- Sr2MgBi2 [Cmc21]: r²SCAN+rVV10 elastic stiffness C44 15.6 GPa, elastic stiffness C55 27.0 GPa, elastic stiffness C66 30.3 GPa
- La3YO6 [Ia-3]: r²SCAN with spin–orbit coupling spin-orbit-induced spin splitting in the valence band 0.00 meV, valence-band spin-splitting coefficient α 0.00 eV Å, conduction-electron spin splitting 0.00 meV, conduction-band spin-splitting coefficient α 0.00 eV Å
- Ti3PO2 [P-3m1]: r²SCAN+rVV10 average DOS within approximately ±0.2 eV of the Fermi level 0.702 states/eV per atom
- ThP4O12 [P-1]: DFT-r2SCAN elastic stiffness C11 92.7 GPa, elastic stiffness C12 24.7 GPa, elastic stiffness C13 16.4 GPa, elastic stiffness C22 104 GPa, elastic stiffness C23 38.0 GPa, elastic stiffness C33 102 GPa
- Li4SrP2 [R-3m], V_Sr center, at the chemical potential limit most favorable to the defect: r²SCAN with HSE06 band edges (remark: further charges may be stable) formation energy E_f of the defect with charge +2 for a Fermi level at the top of the valence band 2.14 eV, formation energy E_f of the defect with charge +1 for a Fermi level at the top of the valence band 2.58 eV, formation energy E_f of the defect with charge 0 for a Fermi level at the top of the valence band 2.80 eV, formation energy E_f of the defect with charge -2 for a Fermi level at the top of the valence band 3.36 eV
- CaPd(BO3)2 [R-3], for T = 600 K: DFT-r2SCAN phonon frequency below which 50% of the heat is carried 94 cm⁻¹, phonon frequency below which 90% of the heat is carried 209 cm⁻¹
- Rh2VSn [I4/mmm]: DFT-r2SCAN ωp 1.50 eV, rms Fermi velocity ⟨v_F²⟩^(1/2) 1.98 ×10⁵ m/s, λ × ρ0 59.7 ×10⁻¹⁶ Ω m², minimum plasma energy ħω_p 1.32 eV, highest plasma frequency ωp in any direction 1.80 eV, ρ × λ (best axis) 43.2 ×10⁻¹⁶ Ω m²
- W2Rh2CoAl5 [P1], ordered, space group Cm: DFT-HSE06 (remark: doubtful: it includes the strain energy of another functional's geometry) ΔE relative to the C2/m configuration 3.695 meV per atom
- BaMnF6 [R-3]: r²SCAN+U elastic stiffness C11 44.8 GPa, elastic stiffness C12 17.7 GPa, elastic stiffness C13 10.6 GPa, elastic stiffness C33 50.7 GPa, elastic stiffness C44 14.7 GPa, elastic stiffness C14 -3.4 GPa
- ZnNi4O5 [Immm]: DFT-HSE06 high-frequency relative permittivity 4.94, refractive index 2.22, n_max − n_min 0.012, sub-bandgap reflectance 0.144, electronic contribution to the polarizability 12.6 Å³ per formula unit
- Mg3Nb6O11 [P-3m1]: HSE06 with spin–orbit coupling intrinsic carrier concentration ni at T = 600 K 3.2e+15 cm⁻³, intrinsic carrier concentration ni at T = 900 K 3.1e+17 cm⁻³
- Li2AuNpO6 [C2/m]: DFT-r2SCAN formation energy relative to the convex hull 28 meV per atom, E_coh 4.75 eV atom⁻¹, density 7.17 g/cm^3, DFT+SOC formation energy -2.001 eV atom⁻¹
- Ti3IrC [Imma]: DFT-r2SCAN Fermi-level DOS projected onto Ti 3d orbitals (per eV per Ti atom) 0.75, Fermi-level DOS projected onto Ir 5d orbitals (per eV per Ir atom) 0.29, Fermi-level DOS projected onto C 2p orbitals (per eV per C atom) 0.059
- AcPaS4 [P4/mmm]: r²SCAN+rVV10 highest phonon frequency ω_max 328 cm⁻¹, phonon band center 179 cm⁻¹, Debye temperature from the first moment of the phonon density of states 343 K, largest phonon band gap 0 cm⁻¹, zero-point energy correction 33.3 meV per atom, constant-volume specific heat (Cv, 298 K) 0.237 J/(g K)
- BiSbTe2Cl2 [Pm]: optB88-vdW atomic volume 33 Å³/atom
- MgV2O4 [P1]: r²SCAN+U magnetization 0.16 T
- bixbyite diindium trioxide [Ia-3], (W_In + O_i) complex: DFT-HSE06 total magnetization for charge state q = +3 0 μB, total magnetization for charge state q = +1 0 μB
- MgPdPtAu [Pmmm]: DFT-r2SCAN incompressibility 158 GPa
- Cu2Zn2O3 [Amm2], ISPIN = 1: r²SCAN+U calculated lowest direct bandgap 0.89 eV
- Zr3Mg2 [R-3m], lattice fixed to that of Ti3Mg2: vdW-DF-C09 average DOS within approximately ±0.2 eV of the Fermi level 1.104 states/eV per atom
- Nb2CoRh5 [Amm2]: DFT-r2SCAN ρλ figure of merit along the worst transport axis 23.6 ×10⁻¹⁶ Ω m²
- NbRu4Ge3 [Pmmm]: DFT-r2SCAN atomic volume 14 Å³/atom
- platinum(111)/La4Ti3O12(0001): r²SCAN+rVV10 (remark: this method failed a lab check: work of separation) W_sep 1.11 J/m^2
- YbHf6O10N2 [P1]: DFT-r2SCAN density 10.26 g/cm^3, energy above the convex hull of competing phases 38 meV per atom, E_coh 7.49 eV atom⁻¹
- ScNi2(111) contact on boron suboxide (0001): r²SCAN+rVV10 with HSE06 band edges (remark: this method failed a lab check: a barrier's change between two metals on one substrate) electron barrier height 0.553 eV, hole barrier height 2.25 eV
- V2Rh [C2/m]: DFT-r2SCAN atomic volume 13 Å³/atom
- MnCuGa [P63/mmc], Fe substituting for Cu, 1 in 12: DFT-r2SCAN (remark: doubtful) total magnetic moment per cell 42.74 μB
- Ba2As2S5 [Pca21], (210)-oriented surface, a half-occupied layer of As2S10 termination above AsS, from the bulk band edges: DFT-HSE06 surface IP 5.4 eV
- CaZrAs2 [R-3m]: DFT-r2SCAN ωp 2.09 eV, rms Fermi velocity ⟨v_F²⟩^(1/2) 5.72 ×10⁵ m/s, λ × ρ0 65.5 ×10⁻¹⁶ Ω m², minimum plasma energy ħω_p 1.80 eV, highest plasma frequency ωp in any direction 2.22 eV, ρ × λ (best axis) 58.6 ×10⁻¹⁶ Ω m²
- InPO4 [Pnma], holes: r²SCAN with spin–orbit coupling 600 K Seebeck coefficient when doped to 1e+18 carriers per cubic centimeter 786 μV K⁻¹, 600 K Seebeck coefficient when doped to 1e+19 carriers per cubic centimeter 587 μV K⁻¹, 600 K Seebeck coefficient when doped to 1e+20 carriers per cubic centimeter 389 μV K⁻¹, 600 K Seebeck coefficient when doped to 1e+21 carriers per cubic centimeter 192 μV K⁻¹
- scandium carbodiimide [R-3c], Mn_Sc center: r²SCAN with HSE06 band edges emission FWHM at room temperature for electron capture in charge state 0 0.68 eV
- tetragonal Fe2B [I4/mcm], dilute Co solute: DFT-r2SCAN (remark: it replaces Fe) solution energy E_sol at solute saturation 0.11 eV, change in volume on solute incorporation -1.2 Å³ per solute atom, magnetic moment m of the solute 1.6 μB